Simulation summary

AuBi3Fe in P21/m
functional: r²SCAN
cell volume V (Z = 2): 254.2 Å³
volume per atom: 25.42 Å³

Tl3RhCl7 in Cm
functional: r2SCAN+rVV10
cell volume V: 588.1 Å³
number of atoms in the cell: 22

BaHCl3 in P21/m
functional: r2SCAN+rVV10
cell volume V: 272.3 Å³
number of atoms in the cell: 10
volume per atom: 27.23 Å³

CaHg3La2 in P4/mmm
functional: HISS
cell volume V (Z = 1): 176.5 Å³